Calculated properties

Formula	Space group	Method	Computed volume deformation potential aV of the bandgap [eV]	Hydrostatic pressure coefficient of Eg [meV per GPa]	Computed volume deformation potential of the minimum direct band gap [eV]
LiAs3O4Cl2	P1	r2SCAN+rVV10	2.07	-63.8	2.07